Calculated properties

Calculations on BaLa2O5Pd (space group P4/mbm) with mTASK (remark: doubtful) yield a m_e* of 5.01 m0.
Calculations on C9H8MnO6 (space group P2_1) with r2SCAN+rVV10 yield an average spin moment per Mn atom including induced moments of 5 Bohr magnetons.
Calculations on Fe substituting for Ni (site 5 of 5) in CoNi5 (space group Amm2) (1 in 30) with DFT (r2SCAN) yield a lattice parameter a of 4.026 Å, a b of 2.452 Å, a length of lattice vector c of 12.86 Å, a ⟨d⟩ from the doped site to its 12 NNs of 2.467 Å and a lattice volume change on a per-atom basis of 0.324 %.
Calculations on KNaCuCl3 (space group Cmcm) with DFT (r2SCAN) yield a V_zz(K) of -0.147 ×10²¹ V/m², a K-site field-gradient asymmetry parameter of 0.86, a magnitude of the K quadrupole coupling constant of 0.214 MHz, a highest pure quadrupole resonance frequency of potassium of 0.119 MHz, a V_zz(Na) of 0.156 ×10²¹ V/m² and a Na-site field-gradient asymmetry parameter of 0.43.
Calculations on Co2La6Sb (space group Immm) with DFT (r2SCAN) yield a DOS(E_F) (with SOC) of 0.82 per eV per atom.
Calculations on the BaGa3Li2(110) surface (space group Cmcm) with DFT (r2SCAN) (remark: on the Ba side of (110), next to Ba and Li) yield a dissociation barrier of adsorbed NH3 (r2SCAN) of 0.70 eV, a DFT-r2SCAN reaction barrier for NH3 dissociation starting from the free molecule and clean surface of 0.17 eV and a r²SCAN transition state energy for dissociative chemisorption of NH3 of 0.171 eV.
With r2SCAN+U, we obtain for Cd2FeNpO6 (space group P-1) a m(Fe) of 3.39 Bohr magnetons and a m(Np) of 1.14 Bohr magnetons.
With hybrid DFT (HSE06), we obtain for Na4Al3Ge3O12Cl (space group P-43n) a theoretical band-gap energy of 6.00 eV.
Calculations on Al2Se3 (space group Cc) with r2SCAN+rVV10 and r2SCAN yield an elastic constant C44 of 23.2 GPa, an elastic constant C55 of 21.6 GPa, an elastic constant C66 of 26.8 GPa, an elastic constant C15 of 8.9 GPa, an elastic constant C25 of -9.5 GPa and an elastic constant C35 of -2.9 GPa.
With DFT (r2SCAN), we obtain for AgF6LiTc (space group P-31c) a net spin moment of 0.00 Bohr magnetons per atom.
Calculations on holes in Ga4SnS7 (space group Pc) with r2SCAN + spin-orbit coupling yield a peak τ-scaled power factor σS²/τ at 300 K of 6.4 ×10¹⁰ W/(m K² s), a peak τ-scaled power factor σS²/τ at 600 K of 12 ×10¹⁰ W/(m K² s) and a peak τ-scaled power factor σS²/τ at 900 K of 13 ×10¹⁰ W/(m K² s).
Calculations on CaCuGe (space group P63/mmc) with DFT (r2SCAN) yield an absorptive part of the interband relative permittivity at 0.5 eV of 14, an absorptive part of the interband relative permittivity at 0.75 eV of 8.9, an absorptive part of the interband relative permittivity at 1 eV of 18, an absorptive part of the interband relative permittivity at 1.25 eV of 14, an absorptive part of the interband relative permittivity at 1.5 eV of 14 and an absorptive part of the interband relative permittivity at 2 eV of 16.
Calculations on NV (space group I4_1md) with HSE06 + spin-orbit coupling yield a 300 K thermoelectric power (TEP) without doping of 305 μV/K, a 600 K thermoelectric power (TEP) without doping of 159 μV/K and a 900 K thermoelectric power (TEP) without doping of 111 μV/K.
Calculations on Ca3CuNi8 (space group R-3m) with DFT (r2SCAN) yield a fractional change in magnetic moment per fractional change in volume of 1.56 and a hydrostatic bulk modulus of 111 GPa.
With DFT (r2SCAN), we obtain for Ru2Si2Sr (space group I4/mmm) an absorptive part of the interband relative permittivity at 0.5 eV of 12, an absorptive part of the interband relative permittivity at 0.75 eV of 40, an absorptive part of the interband relative permittivity at 1 eV of 37, an absorptive part of the interband relative permittivity at 1.25 eV of 19, an absorptive part of the interband relative permittivity at 1.5 eV of 13 and an absorptive part of the interband relative permittivity at 2 eV of 12.
Calculations on Ni2Cu3 (space group R-3m) with DFT (r2SCAN) yield a ħω_p (intraband, unscreened) of 6.23 eV, a smallest eigenvalue of the unscreened plasma frequency tensor of 5.77 eV, an energy of the lowest plasmon mode of 10.73 eV, a plasmonic figure of merit −ε′/ε″ at 633 nm of 0.66, an absorptance averaged over the solar spectrum in the opaque limit of 30 % and a light transmittance τ_v of a 10 nm layer of 27 %.
Calculations on a (110) film of TiNb (about 10 Å thick, with Ga for the outermost Nb) with OFR2 yield a density of states within about 0.2 eV of the Fermi energy of 1.107 states/eV per atom.
With DFT (r2SCAN), we obtain for Sr2Ir3CuSn4 (space group P-4m2) a magnitude of the Cu quadrupole coupling constant of 15.6 MHz and a highest pure quadrupole resonance frequency of copper of 7.82 MHz.
Calculations on As-site Sn in As6Ca5Ga2 (space group Pbam) (Wyck. 4h, x/a = 0.02, y/b = 0.41, z/c = 0.5, allowed chemical potentials that minimize the defect's E_f) with r2SCAN with HSE06 band edges yield a ΔE_f(q = -1) with the Fermi energy at the VBM of 1.36 eV.
With r2SCAN+D4, we obtain for Li6UO6 (space group R-3m) (+1% biaxial strain in the (0001) plane) a lowest optical phonon frequency at Γ (imaginary shown as negative) of 40.61 cm-1, a ⟨ε_∞⟩ of 3.038, a directionally averaged long-wavelength refractive index of 1.743 and a n_e − n_o of -0.071.
Calculations on SeTeW (space group C2/m) with rev-vdW-DF2 yield a V/N of 23.8 Å³/atom.
With hybrid DFT (HSE06), we obtain for N-site P paired with Ga-site Sc in GaN (remark: P_N–Sc_Ga(+6) can rearrange into a lower defect; P_N–Sc_Ga(+6) may not be converged) a metastable trap level E_t − E_v (5+/6+) of 0.46 eV and a metastable trap depth E_c − E_t (5+/6+) of 2.74 eV.
Calculations on 119Sn Mössbauer spectroscopy of CuS3ScSn (space group Cmc2_1) with DFT (r2SCAN) yield a Sn IS vs. CaSnO3 or SnO2 of 3.77 mm/s, a Sn quadrupole splitting of 0.70 mm/s, a V_zz(Sn) of -8.41 ×10²¹ V/m² and a Sn-site field-gradient asymmetry parameter of 0.02.
With DFT-PBEsol, we obtain for O5Ti4 (space group I4/m) (+1% equibiaxial strain in (100)) a V/N of 9.9 Å³/atom.